Crystal & Space group & Case & Functional & Remark & Result & experiment \\
\hline
SrGa2Te4 & I422 & - & r2SCAN+D3(BJ) & doubtful & mean electronic dielectric constant ε$_{∞}$ 8.347; directionally averaged long-wavelength refractive index 2.889 & - \\
ordered Ga$_{0.8}$Al$_{0.2}$P$_{0.6}$As$_{0.4}$ & No. 160 & +3% biaxial strain in the (10-10) plane, other dimensions held & GGA-PBEsol & doubtful & mean electronic dielectric constant ε$_{∞}$ 11.91; directionally averaged long-wavelength refractive index 3.452 & - \\
NiAs-type magnesium sulfide & - & - & HLE16 & - & mean electronic dielectric constant ε$_{∞}$ 4.530; directionally averaged long-wavelength refractive index 2.128; birefringence n$_{∥}$ − n$_{⊥}$ relative to the optic axis -0.008 & MgS (Fm-3m): refractive index 2.271 (at 589 nm, 298 K); MgS (rock-salt, Fm-3m): electronic permittivity 5.11 \\
KIrTe$_{2}$ & No. 164 & - & GGA-PBEsol & doubtful & mean electronic dielectric constant ε$_{∞}$ 12.75; mean phonon thermal conductivity κ$_{ph}$ at a temperature of 300 K 6.228 W/m·K; κ$_{L}$ perpendicular to c at room temperature 8.571 W/m·K; c-axis component of the lattice thermal conductivity tensor at room temperature 1.543 W/m·K; lattice thermal conductivity (κ$_{xx}$ + κ$_{yy}$ + κ$_{zz}$)/3 at room temperature with one isotope per element 6.355 W/m·K; directionally averaged long-wavelength refractive index 3.570 & - \\
Mg2Te3O & P21 & - & GGA-PBEsol & doubtful & mean electronic dielectric constant ε$_{∞}$ 10.43; directionally averaged long-wavelength refractive index 3.230 & - \\
Zn$_{3}$CdO$_{2}$SeS & No. 1 & - & GGA-PBEsol & doubtful & mean electronic dielectric constant ε$_{∞}$ 7.103; directionally averaged long-wavelength refractive index 2.665 & - \\